Formula	Symmetry	Case	Method	Calculated energy gap [eV]
Mg2HgZnTe4	I-4	-	HSE06 hybrid DFT	2.12
Y3PdLi2	P4/mmm	-	PBEsol+DMFT	0.00
Rb4KTlCd2Ga2Se8	P1	-	HSE06 hybrid DFT	3.08
Fr2NiH6	Fm-3m	-	HSE06 hybrid DFT	4.49
Cs2Mg(H2P2O7)2·2H2O	P-1	-	HSE06 hybrid DFT	7.30
Na2MnUSe4	P2/m	-	HSE06 hybrid DFT	2.01
Na2Cu(C3H2O3N3)4·6H2O	P-1	-	HSE06 hybrid DFT	4.21
Pd7Cd	Fm-3m	-1.2% uniaxial strain along [110]	HISS	0.00